DFT results

D022 VNi3 in I4/mmm / PET-OMATPES (a learned potential that was trained on r²SCAN), at its own relaxed structure and not DFT's / unit-cell volume: 86.88 Å³ / number of formula units Z: 2
Sc6Sb5Se in C2/m / DFT (r2SCAN) / unit cell volume (Z = 2): 590.4 Å³
YCu3S3 in R-3 / DFT (r2SCAN) / volume of the unit cell (hexagonal axes): 734.2 Å³ / number of atoms in the cell: 42
EuTiO3 in Pm-3m / DFT (r2SCAN) / conventional cell volume (Z = 1): 59.30 Å³ / volume per atom: 11.86 Å³